- monoclinic RbSbB2O6 [Cc]: r2SCAN (remark: signs depend on the cell's orientation) piezoelectric coefficient d31 -0.4 pC/N, piezoelectric coefficient d32 -1.8 pC/N, piezoelectric coefficient d33 2.0 pC/N, piezoelectric coefficient d35 1.5 pC/N